Simulation summary

Q: What does r²SCAN+rVV10 give for Li2PuSn3Se6 [No. 12]?
A: The energy above hull is 59 meV/atom, the cohesive energy is 3.75 eV/atom, the density is 6.06 g/cm³ and the formation energy with spin-orbit coupling is -0.951 eV/atom.

Task: estimate the r²SCAN+U result for Ca3Ti2Si4O14 [C2/c].
Answer: energy above hull 54 meV/atom and density 3.34 g/cm³

Q: What does r2SCAN give for MoCr2Si6 [C222]?
A: The energy above hull is 48 meV/atom, the cohesive energy is 4.80 eV/atom and the density is 5.56 g/cm³.

Task: estimate the r2SCAN result for Rb2KMg3H9 [No. 166].
Answer: energy above hull 14 meV/atom, cohesive energy 2.23 eV/atom and density 2.19 g/cm³

Q: What does r²SCAN+rVV10 give for Rb2CaZrSe4 [P2/m]?
A: The energy above hull is 17 meV/atom, the cohesive energy is 4.34 eV/atom and the density is 4.41 g/cm³.

Task: estimate the r²SCAN+rVV10 result for (ClO2)GeF5 [No. 20].
Answer: energy above hull 0.0 meV/atom, cohesive energy 3.33 eV/atom and density 3.30 g/cm³

Task: estimate the r²SCAN+rVV10 result for C15H9ClN4O [No. 2].
Answer: energy above hull 340 meV/atom, cohesive energy 5.31 eV/atom and density 1.52 g/cm³

Q: What does r2SCAN give for Li2PaMoO6 [No. 2]?
A: The energy above hull is 103 meV/atom, the cohesive energy is 5.96 eV/atom, the density is 6.21 g/cm³ and the formation energy with spin-orbit coupling is -2.753 eV/atom.